## Sr3PBr3 (I4132), at 300 K
r²SCAN+rVV10 results
κ_lat without phonon-isotope scattering: 1.5 W/(m K)
volumetric heat capacity at constant volume: 1.18 MJ/(m³ K)
specific-heat-weighted anharmonic phonon linewidth in percent of frequency: 1.4
percentage ratio of third-order to harmonic forces under classical thermal sampling: 22

## B6O12SZn4 (I-43m, cubic), at 600 K
DFT (r2SCAN) results
κ_lat without phonon-isotope scattering: 12 W/(m K)
volumetric heat capacity at constant volume: 3.58 MJ/(m³ K)
specific-heat-weighted anharmonic phonon linewidth in percent of frequency: 2.2
percentage ratio of third-order to harmonic forces under classical thermal sampling: 17